Computed values

Ag3CuNi2Sn2 (space group Amm2) / r²SCAN / electronic density of states near the Fermi level (within about 0.2 eV) 0.445 states/eV per atom